DFT results

* La2RhPt3Al4 (space group P-4m2, no. 115): DFT (r2SCAN) unscreened plasma energy of free electrons 3.86 eV, least unscreened plasma energy over polarisations 2.84 eV, lowest plasmon 14.06 eV, plasmonic quality −ε1/ε2 at 633 nm 0.34, sunlight absorbed by an opaque piece 40 %, daylight through a 10 nm film 31 %
* Ca4Pd2Ga3 (space group C2/m, no. 12): DFT (r2SCAN) unscreened plasma energy of free electrons 3.43 eV, least unscreened plasma energy over polarisations 2.93 eV, lowest plasmon 11.16 eV, plasmonic quality −ε1/ε2 at 633 nm 0.72, sunlight absorbed by an opaque piece 35 %, daylight through a 10 nm film 38 %
* NaAg4Br6 (space group Amm2, no. 38): r2SCAN+rVV10 unscreened plasma energy of free electrons 1.98 eV, least unscreened plasma energy over polarisations 0.67 eV, lowest plasmon 1.64 eV, width of clear window above plasmon 2.09 eV, sunlight absorbed by an opaque piece 74 %, daylight through a 10 nm film 97 %
* MgNiPdAl (space group F-43m): DFT (r2SCAN) unscreened plasma energy of free electrons 7.43 eV, lowest plasmon 15.86 eV, plasmonic quality −ε1/ε2 at 633 nm 0.57, sunlight absorbed by an opaque piece 33 %, daylight through a 10 nm film 41 %, mean interband ε2 from 800 to 2500 nm 5.3